DFT results

| Crystal | Space group | Theory | Result |
|---|---|---|---|
| Sc6PdBi2 | P-62m, #189 | r2SCAN | volume of the unit cell 211.6 Å³; number of atoms in the cell 9 |
| gold | - | LDA | conventional cell volume 67.41 Å³; number of atoms in the cell 4; volume per atom 16.85 Å³ |
| Mg2ZnS2Se | Cmc21, #36 | PET-OMAD-S+D3(BJ) (machine-learned potential) | unit cell volume 524.1 Å³; number of atoms in the cell 24 |
| InAl2N3 | Imm2 | PET-MAD-S 1.6 (machine-learned potential) | cell volume V 143.1 Å³; number of atoms in the cell 12 |